Mn3Fe4 (I4/mmm)
functional: DFT (r2SCAN)
D_calc: 7.29 g cm⁻³

Ta2Nb2Mo3Pt (Pmmm)
functional: DFT (r2SCAN)
D_calc: 12.85 g cm⁻³
average nearest-neighbor distance ⟨d_NN⟩: 2.749 Å
unit-cell edge length a: 3.257 Å
lattice parameter b: 4.529 Å
lattice parameter c: 9.030 Å
mean separation ⟨d⟩ between niobium and its 8 closest neighbors: 2.788 Å

GdHf16Ta(CN2)9N18 (P3m1)
functional: DFT (r2SCAN)
D_calc: 8.11 g cm⁻³
energy above the convex hull of competing phases: 17 meV atom⁻¹
cohesive energy (E_coh): 6.89 eV atom⁻¹

Zr4Sb2O11 (C2/c)
functional: DFT (r2SCAN)
D_calc: 5.07 g cm⁻³
energy above the convex hull of competing phases: 101 meV atom⁻¹
cohesive energy (E_coh): 6.43 eV atom⁻¹

BaPt2Al (Pnma)
functional: DFT (r2SCAN)
D_calc: 10.57 g cm⁻³
energy above the convex hull of competing phases: 151 meV atom⁻¹
cohesive energy (E_coh): 5.09 eV atom⁻¹
electronic DOS g(E_F): 0.35 per eV per atom

SrInSi (Pnma), NM calculation
functional: DFT (r2SCAN)
D_calc: 4.84 g cm⁻³
cohesive energy (E_coh): 3.43 eV atom⁻¹
electronic DOS g(E_F): 0.243 per eV per atom

sinoite (Si2ON2)
functional: DFT (r2SCAN)
D_calc: 2.80 g cm⁻³
energy above the convex hull of competing phases: -26 meV atom⁻¹
cohesive energy (E_coh): 6.18 eV atom⁻¹
observed: density = 2.8 g/cm³ (theoretical (fully dense) density)

Li2Mn(O2)3 (R-3)
functional: r2SCAN+U
D_calc: 3.14 g cm⁻³
energy above the convex hull of competing phases: 278 meV atom⁻¹

C3H9In (R-3)
functional: r2SCAN+rVV10
D_calc: 1.85 g cm⁻³

ordered Zr0.5Ti0.25Hf0.25O2 (C222)
functional: DFT (r2SCAN)
D_calc: 5.496 g cm⁻³
average nearest-neighbor distance ⟨d_NN⟩: 2.010 Å
unit-cell edge length a: 5.575 Å
lattice parameter b: 10.43 Å
lattice parameter c: 5.582 Å
mean Hf-site bond distance (CN = 6): 2.080 Å

MgBe2Se3 (Cc)
functional: DFT (r2SCAN)
D_calc: 3.88 g cm⁻³
energy above the convex hull of competing phases: 49 meV atom⁻¹
cohesive energy (E_coh): 3.89 eV atom⁻¹

Ca4SeSF4 (Cmmm)
functional: hybrid DFT (HSE06)
D_calc: 3.361 g cm⁻³
average nearest-neighbor distance ⟨d_NN⟩: 2.477 Å
unit-cell edge length a: 5.308 Å
lattice parameter b: 12.18 Å
lattice parameter c: 5.309 Å
mean separation ⟨d⟩ between selenium and its 20 closest neighbors: 3.442 Å

a-As27Ge9Te64
functional: a learned potential
mass density ρ_m: 5.359 g cm⁻³
total atomic number density: 29.763 atoms/nm³
mean number of nearest neighbours per atom: 2.579

amorphous 68.4SiO2–23Li2O–8.6Al2O3 (mol%)
functional: r2SCAN+rVV10
remark: a learned potential made the glass
material density: 2.364 g cm⁻³
Young's modulus of elasticity: 69.580 GPa
mean cation coordination number: 3.964
mean bond distance: 1.782 Å
formation energy per atom: -2.879 eV atom⁻¹

amorphous 64.4SiO2–22.6GeO2–7.3Y2O3–5.6B2O3 (mol%)
functional: r2SCAN+rVV10
remark: a learned potential made the glass
material density: 3.010 g cm⁻³
Young's modulus of elasticity: 67.687 GPa
mean cation coordination number: 4.243
mean bond distance: 1.767 Å
formation energy per atom: -2.770 eV atom⁻¹

Au2HgSiS3Se (Cm)
functional: hybrid DFT (HSE06)
D_calc: 6.590 g cm⁻³
average nearest-neighbor distance ⟨d_NN⟩: 2.257 Å
unit-cell edge length a: 8.969 Å
lattice parameter b: 7.599 Å
lattice parameter c: 7.244 Å
β (conventional cell): 125.5 deg

Rb2B2Se7 (C2/c)
functional: DFT (r2SCAN)
D_calc: 3.89 g cm⁻³
energy above the convex hull of competing phases: -17 meV atom⁻¹
cohesive energy (E_coh): 3.49 eV atom⁻¹

ZrTaSi (Imma)
functional: DFT (r2SCAN)
D_calc: 9.322 g cm⁻³
average nearest-neighbor distance ⟨d_NN⟩: 2.808 Å
unit-cell edge length a: 5.310 Å
lattice parameter b: 5.377 Å
lattice parameter c: 7.493 Å
mean Si-site bond distance (CN = 6): 2.659 Å

a-Si36.36O45.45N18.18
functional: r2SCAN+rVV10
remark: a learned potential made the glass; the cells have voids
material density: 2.46 g cm⁻³

HfMoMn4Al2 (P4/mmm)
functional: DFT (r2SCAN)
D_calc: 7.53 g cm⁻³
energy above the convex hull of competing phases: 84 meV atom⁻¹
cohesive energy (E_coh): 4.18 eV atom⁻¹
electronic DOS g(E_F): 0.68 per eV per atom

Ga7Te10 (R32)
functional: r2SCAN+rVV10
D_calc: 5.48 g cm⁻³
energy above the convex hull of competing phases: -2 meV atom⁻¹
cohesive energy (E_coh): 3.11 eV atom⁻¹

Hf2VCrC3 (Cm)
functional: DFT (r2SCAN)
D_calc: 9.80 g cm⁻³
energy above the convex hull of competing phases: 93 meV atom⁻¹
cohesive energy (E_coh): 6.95 eV atom⁻¹
electronic DOS g(E_F): 0.28 per eV per atom

amorphous 43.9Al2O3–46ZrO2–10.1SiO2 (mol%)
functional: r2SCAN+rVV10
remark: a learned potential made the glass
material density: 3.905 g cm⁻³
Young's modulus of elasticity: 134 GPa
mean cation coordination number: 5.11
mean bond distance: 1.927 Å
formation energy per atom: -3.33 eV atom⁻¹

a-Si0.86Y0.14O1.681N0.166
functional: a learned potential
mass density ρ_m: 2.701 g cm⁻³
total atomic number density: 70.390 atoms/nm³
mean cation coordination number: 4.274

Sr4Y4Mn2Fe3Zr3O24 (P21/c)
functional: DFT (r2SCAN)
D_calc: 5.59 g cm⁻³
energy above the convex hull of competing phases: 31 meV atom⁻¹
cohesive energy (E_coh): 6.31 eV atom⁻¹
electronic DOS g(E_F): 0.02 per eV per atom

ordered Hg0.5Cd0.5Te (R3m)
functional: r2SCAN+rVV10
D_calc: 6.80 g cm⁻³
energy above the convex hull of competing phases: 4 meV atom⁻¹
cohesive energy (E_coh): 2.10 eV atom⁻¹

Y4N2Te2S (C2/m)
functional: DFT (r2SCAN)
D_calc: 5.31 g cm⁻³

SrNbN3 (Immm)
functional: DFT (r2SCAN)
D_calc: 4.27 g cm⁻³
cohesive energy (E_coh): 5.48 eV atom⁻¹

Ni2MoS5 (P-6m2)
functional: r2SCAN+rVV10
D_calc: 4.72 g cm⁻³
energy above the convex hull of competing phases: 119 meV atom⁻¹
cohesive energy (E_coh): 4.46 eV atom⁻¹
electronic DOS g(E_F): 0.32 per eV per atom

Ti4MoNi (P4/mmm)
functional: DFT (r2SCAN)
D_calc: 6.25 g cm⁻³

ordered Mg0.8Hg0.2S (Cmc21)
functional: DFT (r2SCAN)
D_calc: 3.26 g cm⁻³
energy above the convex hull of competing phases: 28 meV atom⁻¹
cohesive energy (E_coh): 3.57 eV atom⁻¹

NaSrAs (P-62m)
functional: DFT (r2SCAN)
D_calc: 3.80 g cm⁻³
energy above the convex hull of competing phases: -74 meV atom⁻¹
cohesive energy (E_coh): 2.98 eV atom⁻¹